First-principles data

Within r2SCAN meta-GGA, thortveitite-type In₂Si₂O₇ is found to have a constant-volume heat capacity (Cv, 50 K) of 26 J/(mol K), a constant-volume heat capacity (Cv, 100 K) of 74 J/(mol K), a constant-volume heat capacity (Cv, 200 K) of 143 J/(mol K), a constant-volume heat capacity (Cv, 298 K) of 186 J/(mol K), a constant-volume heat capacity (Cv, 600 K) of 242 J/(mol K) and a constant-volume heat capacity (Cv, 1000 K) of 261 J/(mol K).
Within r2SCAN meta-GGA, Zn₄O₃S (I4̄2m, #121) is found to have a constant-volume heat capacity (Cv, 50 K) of 35.2 J/(mol K), a constant-volume heat capacity (Cv, 100 K) of 80.0 J/(mol K), a constant-volume heat capacity (Cv, 200 K) of 138.4 J/(mol K), a constant-volume heat capacity (Cv, 298 K) of 166.4 J/(mol K), a constant-volume heat capacity (Cv, 600 K) of 189.6 J/(mol K) and a constant-volume heat capacity (Cv, 1000 K) of 196.0 J/(mol K).
Within r2SCAN meta-GGA, Sr₆Ru₃O₁₄ (P3, #143) is found to have a constant-volume heat capacity (Cv, 50 K) of 110 J/(mol K), a constant-volume heat capacity (Cv, 100 K) of 246 J/(mol K), a constant-volume heat capacity (Cv, 200 K) of 398 J/(mol K), a constant-volume heat capacity (Cv, 298 K) of 469 J/(mol K), a constant-volume heat capacity (Cv, 600 K) of 540 J/(mol K) and a constant-volume heat capacity (Cv, 1000 K) of 561 J/(mol K).
BaZn2Sn2 (P4/nmm) was studied in r2SCAN meta-GGA, where its constant-volume heat capacity (Cv, 50 K) equals 65.0 J/(mol K), its constant-volume heat capacity (Cv, 100 K) equals 102.5 J/(mol K), its constant-volume heat capacity (Cv, 200 K) equals 118.5 J/(mol K), its constant-volume heat capacity (Cv, 298 K) equals 122.0 J/(mol K), its constant-volume heat capacity (Cv, 600 K) equals 124.0 J/(mol K) and its constant-volume heat capacity (Cv, 1000 K) equals 124.5 J/(mol K).
CaMg₂Rh (Pnma, #62) was studied in r2SCAN meta-GGA, where its constant-volume heat capacity (Cv, 50 K) equals 26.4 J/(mol K), its constant-volume heat capacity (Cv, 100 K) equals 61.6 J/(mol K), its constant-volume heat capacity (Cv, 200 K) equals 86.8 J/(mol K), its constant-volume heat capacity (Cv, 298 K) equals 93.6 J/(mol K), its constant-volume heat capacity (Cv, 600 K) equals 98.0 J/(mol K) and its constant-volume heat capacity (Cv, 1000 K) equals 99.2 J/(mol K).
Ba₃MgPtO₆ (R3̄c, #167) was studied in r2SCAN meta-GGA, where its constant-volume heat capacity (Cv, 50 K) equals 51 J/(mol K), its constant-volume heat capacity (Cv, 100 K) equals 114 J/(mol K), its constant-volume heat capacity (Cv, 200 K) equals 194 J/(mol K), its constant-volume heat capacity (Cv, 298 K) equals 229 J/(mol K), its constant-volume heat capacity (Cv, 600 K) equals 261 J/(mol K) and its constant-volume heat capacity (Cv, 1000 K) equals 270 J/(mol K).
AgScS2 (P-3m1) was studied in r2SCAN meta-GGA, where its constant-volume heat capacity (Cv, 50 K) equals 30.0 J/(mol K), its constant-volume heat capacity (Cv, 100 K) equals 58.8 J/(mol K), its constant-volume heat capacity (Cv, 200 K) equals 84.8 J/(mol K), its constant-volume heat capacity (Cv, 298 K) equals 92.4 J/(mol K), its constant-volume heat capacity (Cv, 600 K) equals 98.0 J/(mol K) and its constant-volume heat capacity (Cv, 1000 K) equals 99.2 J/(mol K).
Within r2SCAN+U, MnSeO4·H2O (C2/c) is found to have a constant-volume heat capacity (Cv, 50 K) of 28.8 J/(mol K), a constant-volume heat capacity (Cv, 100 K) of 66.6 J/(mol K), a constant-volume heat capacity (Cv, 200 K) of 114.3 J/(mol K), a constant-volume heat capacity (Cv, 298 K) of 142.2 J/(mol K), a constant-volume heat capacity (Cv, 600 K) of 181.8 J/(mol K) and a constant-volume heat capacity (Cv, 1000 K) of 199.8 J/(mol K).
BaTaF7 (P21/m) was studied in r2SCAN meta-GGA, where its constant-volume heat capacity (Cv, 50 K) equals 53.1 J/(mol K), its constant-volume heat capacity (Cv, 100 K) equals 99.0 J/(mol K), its constant-volume heat capacity (Cv, 200 K) equals 158.4 J/(mol K), its constant-volume heat capacity (Cv, 298 K) equals 187.2 J/(mol K), its constant-volume heat capacity (Cv, 600 K) equals 213.3 J/(mol K) and its constant-volume heat capacity (Cv, 1000 K) equals 220.5 J/(mol K).
Within r2SCAN+U, CoMnWO₆ (P3̄1c, #163) is found to have a constant-volume heat capacity (Cv, 50 K) of 19.8 J/(mol K), a constant-volume heat capacity (Cv, 100 K) of 58.5 J/(mol K), a constant-volume heat capacity (Cv, 200 K) of 124.2 J/(mol K), a constant-volume heat capacity (Cv, 298 K) of 162.9 J/(mol K), a constant-volume heat capacity (Cv, 600 K) of 205.2 J/(mol K) and a constant-volume heat capacity (Cv, 1000 K) of 216.9 J/(mol K).
Within r2SCAN+rVV10, antifluorite Na₂Te is found to have a constant-volume heat capacity (Cv, 50 K) of 31.2 J/(mol K), a constant-volume heat capacity (Cv, 100 K) of 56.7 J/(mol K), a constant-volume heat capacity (Cv, 200 K) of 69.6 J/(mol K), a constant-volume heat capacity (Cv, 298 K) of 72.3 J/(mol K), a constant-volume heat capacity (Cv, 600 K) of 74.1 J/(mol K) and a constant-volume heat capacity (Cv, 1000 K) of 74.7 J/(mol K). When Na2Te (Fm-3m) is measured, the heat capacity is 77.3 J/(mol K) (C1 type, 298.15 K).
Within r2SCAN meta-GGA, Sr2Sb2O7 (Imma) is found to have a constant-volume heat capacity (Cv, 50 K) of 34 J/(mol K), a constant-volume heat capacity (Cv, 100 K) of 91 J/(mol K), a constant-volume heat capacity (Cv, 200 K) of 170 J/(mol K), a constant-volume heat capacity (Cv, 298 K) of 212 J/(mol K), a constant-volume heat capacity (Cv, 600 K) of 255 J/(mol K) and a constant-volume heat capacity (Cv, 1000 K) of 267 J/(mol K).